Simulation summary

Formula & Space group & Case & Theory & Remark & Result \\
\hline
Rb$_2$MoOCl$_5$ & I4mm & +1% isotropic strain within the (110) plane & DFT-r2SCAN & doubtful & m$_h$* (harmonic average over directions) 2.349 m0 \\
Ag4B4TeSSe6 & P1 & - & TASK & doubtful & m$_h$* (harmonic average over directions) 0.434 m0 \\
Cu2HgCl2Br2 & C2 & - & GFN1-xTB (tight binding) & doubtful & m$_h$* (harmonic average over directions) 5.854 m0 \\
Fr$_2$TlGaCl$_6$ & Fm$\bar{3}$m & - & DFT-PBEsol & - & m$_h$* (harmonic average over directions) 0.698 m0; Hill shear modulus 9.20 GPa; Young's modulus E in the Hill approximation 24.38 GPa; second-order elastic constant C$_{11}$ 46.46 GPa; second-order elastic constant C$_{12}$ 11.48 GPa \\
AlB$_4$N$_4$P & Cm & - & DFT-r2SCAN & doubtful & m$_h$* (harmonic average over directions) 0.338 m0 \\
ordered CdSi$_{0.5}$Ge$_{0.5}$P$_2$ & I$\bar{4}$ & - & DFT-r2SCAN & - & m$_h$* (harmonic average over directions) 0.270 m0; Hill shear modulus 41.06 GPa; Young's modulus E in the Hill approximation 104.9 GPa; maximum zone-centre vibrational frequency of the computational cell 462.9 1/cm; E$_{mix}$ (ref. CdGeP$_2$ and CdSiP$_2$, both I$\bar{4}$2d) -0.132 meV atom⁻¹; ν$_{VRH}$ 0.278 \\
C$_{12}$H$_{14}$Cl$_4$N$_4$O$_2$Pt & P$\bar{1}$ & pressurized to 3 GPa & GLLB-SC & doubtful & m$_h$* (harmonic average over directions) 4.079 m0 \\
ordered Mg$_{0.5}$Zn$_{0.5}$O & P3m1 & +1.5% axial strain in the [11$\bar{2}$0] direction & LDA+U & doubtful & m$_h$* (harmonic average over directions) 0.850 m0 \\
AgCd$_2$GaTe$_4$ & I$\bar{4}$2m & - & mBJ & - & m$_h$* (harmonic average over directions) 0.365 m0 \\
ScAgSSe & R3m & - & LAK & - & m$_h$* (harmonic average over directions) 0.482 m0 \\
Cs2SrSnGeSe4 & Cm & - & mBEEF & doubtful & m$_h$* (harmonic average over directions) 0.597 m0 \\
2H-WS2 & P63/mmc & sheet, 2 layers & r²SCAN+rVV10 & - & m$_h$* (harmonic average over directions) 0.922 m0 \\
ordered Mo$_{0.25}$W$_{0.75}$N$_2$ & P$\bar{6}$m2 & - & DFT-PBEsol & - & m$_h$* (harmonic average over directions) 0.427 m0; Hill shear modulus 235.2 GPa; Young's modulus E in the Hill approximation 582.7 GPa; second-order elastic constant C$_{11}$ 599.6 GPa; second-order elastic constant C$_{12}$ 191.3 GPa; second-order elastic constant C$_{13}$ 211.1 GPa \\
KMgBiI$_6$ & P312 & +0.5% isotropic strain within the (0001) plane & DFT-r2SCAN & doubtful & m$_h$* (harmonic average over directions) 2.240 m0 \\
C$_{20}$H$_{10}$N$_4$S$_2$ & P$\bar{1}$ & - & rVV10 & - & m$_h$* (harmonic average over directions) 5.831 m0 \\
SrCaAuBi & F$\bar{4}$3m & - & DFT-r2SCAN & - & m$_h$* (harmonic average over directions) 0.126 m0 \\